Q: What does r2SCAN give for Hf3TiSi4 (space group Pm) (remark: metallic, and in good metals electrons carry most of the heat)?
A: The ratio of bulk modulus to shear modulus is 1.54, the compressional wave velocity is 5.78 km/s, the transverse elastic wave velocity v_t is 3.41 km/s, the v_m is 3.78 km/s, the Debye characteristic temperature is 443 K and the minimum phonon thermal conductivity is 1.1 W/(m K).

Q: What does r2SCAN give for RbBe2(BO3)F2 (space group R32, No. 155)?
A: The Fröhlich coupling constant α for electrons is 3.40, the E_b (electron polaron) is 195 meV, the polaron effective mass m*_p (electron) is 1.2 m_e, the Fröhlich coupling constant α for holes is 9.82 and the mean polar LO phonon energy is 54 meV.